DFT results

Calculations on the barium zinc fluoride BaZnF₄ in Pnma with DFT-r2SCAN yield a nearest-neighbour Zn–F distance of 1.95 angstrom and a nearest-neighbour Ba–F distance of 2.65 angstrom. Calculations on Ta₂Ti₂CN₃ in P3m1 (constrained to the Ta₂W₂CN₃ lattice) with DFT-HSE06 yield a calculated bandgap energy of 0.00 eV.